Calculated properties

Q: What does r²SCAN give for monoclinic Tl₂Ti₄O₉ (C2/m, monoclinic)?
A: The energy above hull (E_hull) is 1 meV per atom, the E_coh is 6.07 eV per atom, the ρ is 5.88 g/cm^3 and the formation energy with SOC is -2.811 eV per atom.

Task: estimate the r²SCAN result for Mn4P6N12S (I-43m).
Answer: energy above hull (E_hull) 0.0 meV per atom, E_coh 4.82 eV per atom and ρ 3.51 g/cm^3

Task: estimate the r²SCAN result for monoclinic CsRbBi₂O₄ (C2, monoclinic).
Answer: energy above hull (E_hull) 8 meV per atom, E_coh 3.62 eV per atom, ρ 6.29 g/cm^3 and formation energy with SOC -1.363 eV per atom

Task: estimate the r2SCAN+rVV10 result for monoclinic TlCeP₂Se₆ (P2₁/c, monoclinic).
Answer: energy above hull (E_hull) 0.0 meV per atom, E_coh 3.79 eV per atom, ρ 5.50 g/cm^3 and formation energy with SOC -0.769 eV per atom

Q: What does r2SCAN+U give for Rb2Fe2O(AsO4)2 (Pnma)?
A: The energy above hull (E_hull) is 0.0 meV per atom and the ρ is 4.12 g/cm^3.

Q: What does r²SCAN give for LiZrPtAl (F-43m)?
A: The energy above hull (E_hull) is 0.0 meV per atom, the E_coh is 5.10 eV per atom, the ρ is 8.38 g/cm^3 and the formation energy with SOC is -0.965 eV per atom.

Q: What does r2SCAN+rVV10 give for monoclinic SrYAgSe₃ (P2₁/m, monoclinic)?
A: The energy above hull (E_hull) is 0.0 meV per atom, the E_coh is 4.69 eV per atom and the ρ is 5.56 g/cm^3.

Task: estimate the r2SCAN+U+rVV10 result for cubic Rb₂PbMnCl₆ (Fm-3m, cubic).
Answer: energy above hull (E_hull) 47 meV per atom, ρ 3.58 g/cm^3 and formation energy with SOC -1.768 eV per atom